At the r²SCAN level, Hf3Au2In3 [P-62m] shows a unit cell volume of 165.9 Å³ and a number of atoms in the cell of 8.

According to PET-MAD-S 1.6 (machine-learned potential), trigonal Ag7In3 [P3m1] has a unit-cell volume of 195.7 Å³ and a number of atoms in the cell of 10.

According to r2SCAN+D3(BJ), AlPd3 [Pm-3m] has a volume of the conventional unit cell (Z = 1) of 57.05 Å³.

According to PET-MAD-S 1.6+D3(BJ) (machine-learned potential), zinc-blende ZnSe [F-43m] has a volume of the conventional unit cell (8 atoms) of 178.7 Å³ and a volume per atom of 22.33 Å³.

At the PBEsol level, HfTiTc [I4mm] shows a cell volume V of 100.7 Å³, a number of formula units Z of 2 and a volume per atom of 16.79 Å³.

According to r²SCAN, rhombohedral Ta16CuGe4C8Se8 [R3m] has a volume of the unit cell (hexagonal axes, Z = 3) of 1774 Å³.

At the PBE level, cubic SrCa [Pm-3m] shows a cell volume (2 atoms) of 91.87 Å³ and a volume per atom of 45.94 Å³.

At the PBE level, GaN (gallium nitride) shows a unit cell volume (Z = 2) of 47.00 Å³ and a volume per atom of 11.75 Å³.

At the r2SCAN+U level, orthorhombic CoSc2HfO6 [Ibca] shows a unit cell volume (80 atoms) of 946.4 Å³.

At the PBE level, C15 TiCo2 [Fd-3m] shows a unit cell volume (24 atoms) of 295.9 Å³.

According to r2SCAN+rVV10, Na2AgInBr6 [R3] has a conventional cell volume (hexagonal axes, 30 atoms) of 844.2 Å³.

At the PET-OMAD-S (machine-learned potential) level, monoclinic BaMoO4 (barium molybdate) [P21/m] shows a conventional cell volume of 205.3 Å³, a number of atoms in the cell of 12 and a volume per atom of 17.11 Å³.

According to PBEsol, rhombohedral In2Ga2AlSb5 [R3m] has a conventional cell volume (hexagonal axes, 30 atoms) of 932.6 Å³.

At the r²SCAN level, hexagonal La2PtPdP2 [P-6m2] shows a cell volume V (6 atoms) of 126.9 Å³.

According to MACE-MPA-0+D3(BJ) (machine-learned potential), Ga2AlN3 [P3m1] has a volume of the unit cell of 66.44 Å³ and a number of atoms in the cell of 6.

At the r²SCAN level, rhombohedral TiCrNi3Si [R3m] shows a cell volume V (hexagonal axes, 18 atoms) of 217.6 Å³.

At the r²SCAN level, orthorhombic YFe [Pnma] shows a cell volume V (Z = 4) of 176.7 Å³.

According to r2SCAN+rVV10, monoclinic PbMnO3 (lead manganite) [P2/c] has a unit cell volume of 280.8 Å³, a number of formula units Z of 4 and a volume per atom of 14.04 Å³.

According to MACE-MPA-0 (machine-learned potential), double perovskite barium zinc tungstate has a unit cell volume (Z = 4) of 563.2 Å³ and a volume per atom of 14.08 Å³.

According to PET-OMat-S (machine-learned potential), orthorhombic HfTiO4 (hafnium titanate) [Pmn21] has a cell volume V (12 atoms) of 140.2 Å³.

At the PBE level, Ba3DyFeS6 [R-3c] shows a cell volume V (hexagonal axes, 66 atoms) of 1653 Å³.

According to PBEsol, hexagonal TiAgIn [P63/mmc] has a volume of the conventional unit cell of 108.7 Å³ and a number of formula units Z of 2.

At the r²SCAN level, tetragonal MnHg [P4/mmm] shows a volume of the conventional unit cell (Z = 1) of 36.52 Å³.

According to r²SCAN, hexagonal Zr7PtB8N2 [P-6m2] has a unit-cell volume (Z = 1) of 210.6 Å³ and a volume per atom of 11.70 Å³.